{"formula": "Sr2RuZnN", "sg": "P4/mmm", "xc": "DFT (r2SCAN)", "mean Bader charge (Sr) [e]": 1.32, "mean Bader charge (Ru) [e]": -0.37, "mean Bader charge (Zn) [e]": -0.87, "mean Bader charge (N) [e]": -1.41}
{"formula": "Ruddlesden–Popper K3Cd2F7", "sg": "I4/mmm", "xc": "DFT (r2SCAN)", "mean Bader charge (K) [e]": 0.91, "mean Bader charge (Cd) [e]": 1.48, "mean Bader charge (F) [e]": -0.81}
{"formula": "Ga₂SeO₆", "sg": "P4₂/mnm", "xc": "DFT (r2SCAN)", "mean Bader charge (Ga) [e]": 2.07, "mean Bader charge (Se) [e]": 2.96, "mean Bader charge (O) [e]": -1.18}
{"formula": "Y12Ni6Pt", "sg": "Im-3", "xc": "DFT (r2SCAN)", "mean Bader charge (Y) [e]": 1.25, "mean Bader charge (Ni) [e]": -1.79, "mean Bader charge (Pt) [e]": -2.91}
{"formula": "HfZrAsP", "sg": "P63mc", "xc": "DFT (r2SCAN)", "mean Bader charge (Hf) [e]": 1.74, "mean Bader charge (Zr) [e]": 1.67, "mean Bader charge (As) [e]": -1.51, "mean Bader charge (P) [e]": -1.91}
{"formula": "SrNiPuO6", "sg": "C2/c", "xc": "r2SCAN+U", "mean Bader charge (Sr) [e]": 1.71, "mean Bader charge (Ni) [e]": 1.46, "mean Bader charge (Pu) [e]": 2.74, "mean Bader charge (O) [e]": -0.99}
{"formula": "Mg₂AuAlSe₄", "sg": "I-42m", "xc": "r2SCAN+rVV10", "mean Bader charge (Mg) [e]": 1.65, "mean Bader charge (Au) [e]": 0.02, "mean Bader charge (Al) [e]": 2.24, "mean Bader charge (Se) [e]": -1.39}
{"formula": "Ba₂SrF₈", "sg": "C2/m", "xc": "DFT (r2SCAN)", "mean Bader charge (Ba) [e]": 1.73, "mean Bader charge (Sr) [e]": 1.75, "mean Bader charge (F) [e]": -0.65}
{"formula": "Mn3Fe9Co", "sg": "P1", "xc": "DFT (r2SCAN)", "mean Bader charge (Mn) [e]": 0.15, "mean Bader charge (Fe) [e]": -0.03, "mean Bader charge (Co) [e]": -0.18}
{"formula": "Ca₄MgCu", "sg": "F-43m", "xc": "DFT (r2SCAN)", "mean Bader charge (Ca) [e]": 1.10, "mean Bader charge (Mg) [e]": -1.76, "mean Bader charge (Cu) [e]": -2.66}
{"formula": "Zr₂AgAl₂", "sg": "P4/mbm", "xc": "DFT (r2SCAN)", "mean Bader charge (Zr) [e]": 1.20, "mean Bader charge (Ag) [e]": -1.92, "mean Bader charge (Al) [e]": -0.24}
{"formula": "TaNbCrFe", "sg": "F-43m", "xc": "DFT (r2SCAN)", "mean Bader charge (Ta) [e]": 0.54, "mean Bader charge (Nb) [e]": 0.69, "mean Bader charge (Cr) [e]": -0.34, "mean Bader charge (Fe) [e]": -0.89}
{"formula": "CsYSnBr₆", "sg": "P312", "xc": "r2SCAN+rVV10", "mean Bader charge (Cs) [e]": 0.87, "mean Bader charge (Y) [e]": 2.09, "mean Bader charge (Sn) [e]": 1.22, "mean Bader charge (Br) [e]": -0.70}
{"formula": "Pd3PtSb", "sg": "C2/m", "xc": "DFT (r2SCAN)", "mean Bader charge (Pd) [e]": -0.12, "mean Bader charge (Pt) [e]": -0.40, "mean Bader charge (Sb) [e]": 0.76}
{"formula": "Yb₂SiO₄(CO₃)", "sg": "P-1", "xc": "DFT (r2SCAN)", "mean Bader charge (Yb) [e]": 2.25, "mean Bader charge (Si) [e]": 3.31, "mean Bader charge (C) [e]": 2.41, "mean Bader charge (O) [e]": -1.46}
{"formula": "C₁₆H₁₆N₂", "sg": "P2₁/c", "xc": "r2SCAN+rVV10", "mean Bader charge (C) [e]": 0.05, "mean Bader charge (H) [e]": 0.05, "mean Bader charge (N) [e]": -0.83}
{"formula": "Ca₄CeN₄", "sg": "C2/m", "xc": "DFT (r2SCAN)", "mean Bader charge (Ca) [e]": 1.40, "mean Bader charge (Ce) [e]": 1.96, "mean Bader charge (N) [e]": -1.89}
{"formula": "ScNi₃Zn₉", "sg": "C2/m", "xc": "DFT (r2SCAN)", "mean Bader charge (Sc) [e]": 1.60, "mean Bader charge (Ni) [e]": -0.45, "mean Bader charge (Zn) [e]": -0.03}
{"formula": "Ba₂AgGaS₄", "sg": "P2₁/c", "xc": "r2SCAN+rVV10", "mean Bader charge (Ag) [e]": 0.37, "mean Bader charge (Ba) [e]": 1.50, "mean Bader charge (Ga) [e]": 1.28, "mean Bader charge (S) [e]": -1.16}
{"formula": "NiCu₂Zn₅", "sg": "I4/mmm", "xc": "DFT (r2SCAN)", "mean Bader charge (Ni) [e]": -0.31, "mean Bader charge (Cu) [e]": -0.15, "mean Bader charge (Zn) [e]": 0.12}
{"formula": "Fr₂GdF₆", "sg": "P-62m", "xc": "DFT (r2SCAN)", "mean Bader charge (Fr) [e]": 0.95, "mean Bader charge (Gd) [e]": 2.36, "mean Bader charge (F) [e]": -0.71}
{"formula": "GdPoAt", "sg": "Pmmn", "xc": "r2SCAN+rVV10", "mean Bader charge (Gd) [e]": 1.72, "mean Bader charge (Po) [e]": -1.11, "mean Bader charge (At) [e]": -0.61}
{"formula": "Y₂Ir₃Si₄", "sg": "Cmce", "xc": "DFT (r2SCAN)", "mean Bader charge (Y) [e]": 1.68, "mean Bader charge (Ir) [e]": -1.59, "mean Bader charge (Si) [e]": 0.35}
{"formula": "Sr4GeP4", "sg": "P-43n", "xc": "r2SCAN+rVV10", "mean Bader charge (Sr) [e]": 1.44, "mean Bader charge (Ge) [e]": 0.51, "mean Bader charge (P) [e]": -1.57}
{"formula": "Ba7Bi4O", "sg": "C2/m", "xc": "r2SCAN+rVV10", "mean Bader charge (Ba) [e]": 1.27, "mean Bader charge (Bi) [e]": -1.86, "mean Bader charge (O) [e]": -1.44}
{"formula": "Ca3Pd6Sn5", "sg": "Pmmn", "xc": "DFT (r2SCAN)", "mean Bader charge (Ca) [e]": 1.41, "mean Bader charge (Pd) [e]": -0.79, "mean Bader charge (Sn) [e]": 0.10}
{"formula": "YbGa₄", "sg": "I4/mmm", "xc": "DFT (r2SCAN)", "mean Bader charge (Yb) [e]": 1.40, "mean Bader charge (Ga) [e]": -0.35}
{"formula": "Y4CO", "sg": "P2/m", "xc": "r2SCAN+rVV10", "mean Bader charge (Y) [e]": 1.07, "mean Bader charge (C) [e]": -2.46, "mean Bader charge (O) [e]": -1.57}
{"formula": "Ga₄SnS₇", "sg": "Pc", "xc": "DFT (r2SCAN)", "mean Bader charge (Ga) [e]": 1.31, "mean Bader charge (Sn) [e]": 1.09, "mean Bader charge (S) [e]": -0.90}
{"formula": "Ba2LaPtO6", "sg": "Fm-3m", "xc": "DFT (r2SCAN)", "mean Bader charge (Ba) [e]": 1.59, "mean Bader charge (La) [e]": 2.05, "mean Bader charge (Pt) [e]": 1.84, "mean Bader charge (O) [e]": -1.18}
{"formula": "C54 titanium digermanide", "xc": "DFT (r2SCAN)", "mean Bader charge (Ti) [e]": 1.27, "mean Bader charge (Ge) [e]": -0.63}
{"formula": "ordered Na₀.₅Li₁.₅Si₃", "sg": "Pnma", "xc": "DFT (r2SCAN)", "mean Bader charge (Na) [e]": 0.82, "mean Bader charge (Li) [e]": 0.86, "mean Bader charge (Si) [e]": -0.57}